First-principles data

Mo2SiC (space group Imm2) was studied in OFR2, where its unit cell volume equals 95.38 Å³, its number of formula units Z equals 2 and its volume per atom equals 11.92 Å³.
FeGeP2 (space group Pna21, #33) was studied in DFT (r2SCAN), where its unit cell volume equals 308.2 Å³ and its number of formula units Z equals 4.
Within r²SCAN+rVV10, Ti2O3F2·4H2O (space group C2/m, #12) is found to have a unit cell volume of 318.4 Å³ and a number of atoms in the cell of 38.
HfSn2SiO8 (space group Pmmn) was studied in DFT (r2SCAN), where its unit cell volume (24 atoms) equals 264.8 Å³ and its volume per atom equals 11.04 Å³.
Within DFT (r2SCAN), Mn2RhSi (space group F-43m, #216) is found to have a unit cell volume of 210.4 Å³ and a number of atoms in the cell of 16.
cubic VC was studied in GFN1-xTB (tight binding), where its unit cell volume (Z = 4) equals 70.35 Å³ and its volume per atom equals 8.793 Å³.
Within DFT (r2SCAN), AlGa3Te4 (space group Pm-3m, #221) is found to have a unit cell volume of 200.2 Å³, a number of formula units Z of 1 and a volume per atom of 25.02 Å³.
Within PET-OMat-S (machine-learned potential), FeHf2Si2 (space group P4/mbm) is found to have a unit cell volume of 157.3 Å³ and a number of atoms in the cell of 10.
LuHfNbO6 (space group P-31c) was studied in DFT-PBEsol, where its unit cell volume equals 227.7 Å³, its number of atoms in the cell equals 18 and its volume per atom equals 12.65 Å³.
Within DFT-PBEsol, Mn7P4 (space group P-6m2) is found to have a unit cell volume of 125.8 Å³ and a number of atoms in the cell of 11.
Within DFT (r2SCAN), LiYbSb (space group Pnma, #62) is found to have a unit cell volume (12 atoms) of 284.0 Å³.
α-MoTe2 was studied in vdW-DF-cx, where its unit cell volume (6 atoms) equals 148.0 Å³.
Within r²SCAN+rVV10, NiSiTe (space group P213, #198) is found to have a unit cell volume of 208.6 Å³, a number of formula units Z of 4 and a volume per atom of 17.38 Å³.
In3BP2As2 (space group Pm) was studied in DFT-PBEsol, where its unit cell volume equals 182.4 Å³ and its number of atoms in the cell equals 8.
Sc2Ir3Zn (space group P-3m1, #164) was studied in PET-OMat-S (machine-learned potential), where its unit cell volume (6 atoms) equals 95.24 Å³.
Within PBE+U, NaCaCrF6 (space group P-31c, #163) is found to have a unit cell volume (Z = 2) of 252.2 Å³ and a volume per atom of 14.01 Å³.